Compound, Space group, Functional, Remark, Result
Er1 La1 S3, #11, DFT (r2SCAN), -, elastic constant C46 -2.6 GPa
AgScP2O7, C2, DFT (r2SCAN), -, elastic constant C46 18.2 GPa
Ta2VF12, P-1, r²SCAN+U+rVV10, -, elastic constant C24 1.3 GPa; elastic constant C25 -0.1 GPa; elastic constant C26 0.9 GPa; elastic constant C34 -0.4 GPa; elastic constant C35 -4.5 GPa; elastic constant C36 2.3 GPa
Sc3ZrGa12, P4/mmm, DFT (r2SCAN), -, elastic constant C11 153 GPa; elastic constant C12 55.2 GPa; elastic constant C13 54.6 GPa; elastic constant C33 153 GPa; elastic constant C44 29.6 GPa; elastic constant C66 31.3 GPa
Ba1 La4 Mg5, #123, DFT (r2SCAN), -, elastic constant C11 39.9 GPa; elastic constant C12 23.0 GPa; elastic constant C13 24.1 GPa; elastic constant C33 37.0 GPa; elastic constant C44 29.7 GPa; elastic constant C66 32.9 GPa
C10H10N2O4, #14, r²SCAN+rVV10, -, elastic constant C11 36.2 GPa; elastic constant C12 4.4 GPa; elastic constant C13 6.0 GPa; elastic constant C22 14.9 GPa; elastic constant C23 11.3 GPa; elastic constant C33 17.1 GPa
Ba3 Bi2 Se6, #12, r²SCAN+rVV10, -, elastic constant C11 63.4 GPa; elastic constant C12 34.1 GPa; elastic constant C13 35.5 GPa; elastic constant C22 74.1 GPa; elastic constant C23 25.2 GPa; elastic constant C33 57.5 GPa
Fe2Ni, C2/m, DFT (r2SCAN), -, elastic constant C44 117 GPa; elastic constant C55 91.8 GPa; elastic constant C66 118 GPa; elastic constant C15 -30.3 GPa; elastic constant C25 3.9 GPa; elastic constant C35 33.4 GPa
Ca2 In1 Zn1, #225, DFT (r2SCAN), -, elastic constant C11 49.9 GPa; elastic constant C12 31.6 GPa; elastic constant C44 38.6 GPa
Cs4 Fe2 O5, #15, r²SCAN+U, -, elastic constant C11 44.7 GPa; elastic constant C12 21.8 GPa; elastic constant C13 32.8 GPa; elastic constant C22 71.2 GPa; elastic constant C23 21.8 GPa; elastic constant C33 51.5 GPa
B4 O12 Sr1 Ti3, #5, r²SCAN+U, -, elastic constant C46 -4.7 GPa
Ge1 Nb2, #129, DFT (r2SCAN), elastically unstable, elastic constant C11 197 GPa; elastic constant C12 228 GPa; elastic constant C13 105 GPa; elastic constant C33 361 GPa; elastic constant C44 58.8 GPa; elastic constant C66 160 GPa
K2LaAcO4, P2/m, DFT (r2SCAN), -, elastic constant C44 23.7 GPa; elastic constant C55 23.3 GPa; elastic constant C66 50.3 GPa; elastic constant C15 2.3 GPa; elastic constant C25 -1.9 GPa; elastic constant C35 0.0 GPa
NaB6C6N12H30I, #148, r²SCAN+rVV10, -, elastic constant C11 23.7 GPa; elastic constant C12 8.8 GPa; elastic constant C13 13.0 GPa; elastic constant C33 31.9 GPa; elastic constant C44 7.5 GPa; elastic constant C14 0.3 GPa
C10H15N5O2, #2, r²SCAN+rVV10, -, elastic constant C45 -0.1 GPa; elastic constant C46 0.2 GPa; elastic constant C56 0.1 GPa
In1 Pd1 Zn1, #139, DFT (r2SCAN), -, elastic constant C11 109 GPa; elastic constant C12 79.0 GPa; elastic constant C13 94.8 GPa; elastic constant C33 161 GPa; elastic constant C44 28.8 GPa; elastic constant C66 49.7 GPa
Ba1 Mg1 Sr6, #38, DFT (r2SCAN), -, elastic constant C44 0.6 GPa; elastic constant C55 11.6 GPa; elastic constant C66 11.4 GPa
Ti2NbNi2Al5, P4/mbm, DFT (r2SCAN), -, elastic constant C11 230 GPa; elastic constant C12 107 GPa; elastic constant C13 94.5 GPa; elastic constant C33 265 GPa; elastic constant C44 113 GPa; elastic constant C66 64.1 GPa
Ge1 Mg2 Pt9, #123, DFT (r2SCAN), -, elastic constant C11 288 GPa; elastic constant C12 184 GPa; elastic constant C13 173 GPa; elastic constant C33 293 GPa; elastic constant C44 92.7 GPa; elastic constant C66 108 GPa
Hf1 P4 Sc3, #65, DFT (r2SCAN), -, elastic constant C44 64.9 GPa; elastic constant C55 110 GPa; elastic constant C66 64.9 GPa
La2AgPdO6, P-1, DFT (r2SCAN), -, elastic constant C44 58.7 GPa; elastic constant C55 42.6 GPa; elastic constant C66 36.5 GPa; elastic constant C14 -0.4 GPa; elastic constant C15 0.8 GPa; elastic constant C16 10.2 GPa
Co1 Ir1 Si2 V2, #6, DFT (r2SCAN), -, elastic constant C44 94.5 GPa; elastic constant C55 93.3 GPa; elastic constant C66 102 GPa; elastic constant C15 -16.1 GPa; elastic constant C25 20.2 GPa; elastic constant C35 3.1 GPa
Y2Mg17, R-3m, DFT (r2SCAN), -, elastic constant C11 85.7 GPa; elastic constant C12 22.8 GPa; elastic constant C13 17.2 GPa; elastic constant C33 85.5 GPa; elastic constant C44 29.2 GPa; elastic constant C14 -2.3 GPa
B2 Se4 Sr1, #14, DFT (r2SCAN), -, elastic constant C46 -8.8 GPa
Mg4 Ni1 Zn1, #140, DFT (r2SCAN), -, elastic constant C11 74.6 GPa; elastic constant C12 65.1 GPa; elastic constant C13 27.5 GPa; elastic constant C33 113 GPa; elastic constant C44 26.8 GPa; elastic constant C66 37.4 GPa
GdTaO4, P2/c, DFT (r2SCAN), -, elastic constant C44 67.6 GPa; elastic constant C55 74.5 GPa; elastic constant C66 72.8 GPa; elastic constant C15 18.0 GPa; elastic constant C25 -10.6 GPa; elastic constant C35 11.9 GPa
Ba1 C2 Co1 O6, #2, r²SCAN+U, -, elastic constant C24 13.4 GPa; elastic constant C25 -8.7 GPa; elastic constant C26 1.5 GPa; elastic constant C34 -0.4 GPa; elastic constant C35 0.3 GPa; elastic constant C36 -1.2 GPa
Ni2Ti3V(PO4)6, P1, r²SCAN+U, -, elastic constant C24 -7.2 GPa; elastic constant C25 -1.4 GPa; elastic constant C26 -20.9 GPa; elastic constant C34 -13.8 GPa; elastic constant C35 -16.7 GPa; elastic constant C36 -7.9 GPa
Ti4 Zn5, #139, DFT (r2SCAN), -, elastic constant C11 194 GPa; elastic constant C12 38.4 GPa; elastic constant C13 97.1 GPa; elastic constant C33 137 GPa; elastic constant C44 89.7 GPa; elastic constant C66 37.2 GPa
Al1 Pt3 Ti1, #15, DFT (r2SCAN), -, elastic constant C44 55.4 GPa; elastic constant C55 79.4 GPa; elastic constant C66 69.9 GPa; elastic constant C15 20.7 GPa; elastic constant C25 -41.1 GPa; elastic constant C35 8.9 GPa
double perovskite LiLa2SbO6, -, DFT (r2SCAN), -, elastic constant C44 79.6 GPa; elastic constant C55 68.8 GPa; elastic constant C66 50.6 GPa; elastic constant C15 2.6 GPa; elastic constant C25 -5.8 GPa; elastic constant C35 -0.2 GPa
MgZrPd2, Fm-3m, DFT (r2SCAN), -, elastic constant C11 172 GPa; elastic constant C12 113 GPa; elastic constant C44 50.1 GPa